According to HSE06, Cu<sub>2</sub>PS<sub>4</sub> (I-42m) (remark: doubtful: it relaxed to a cell whose proportions differ from the given one's by over 8%) has a unit cell volume of 279.8 Å³, a number of atoms in the cell of 14 and a volume per atom of 19.99 Å³.

According to r2SCAN+rVV10, rubidium bichromate (C2/c) has a conventional cell volume (Z = 4) of 746.2 Å³ and a volume per atom of 16.96 Å³.

At the r2SCAN+rVV10 level, CaFe4(AsO4)2(SO4)4 (P-1) shows a unit cell volume (35 atoms) of 444.9 Å³ and a volume per atom of 12.71 Å³.

At the r2SCAN level, Ta<sub>48</sub>Ge<sub>15</sub>Se (P1) shows a volume of the conventional unit cell of 1103 Å³ and a number of formula units Z of 1.

At the r2SCAN level, Ba2HIO6 (Cm) shows a cell volume V (20 atoms) of 295.4 Å³ and a volume per atom of 14.77 Å³.

According to r2SCAN, CuGaAl (F-43m) has a unit cell volume of 187.1 Å³ and a number of formula units Z of 4.

According to r2SCAN, ScGa3S6 (R3) has a unit cell volume (hexagonal axes, Z = 3) of 570.9 Å³.

According to r2SCAN+U+rVV10, V(AsO4)F (Cm) has a unit cell volume of 431.8 Å³, a number of atoms in the cell of 28 and a volume per atom of 15.42 Å³.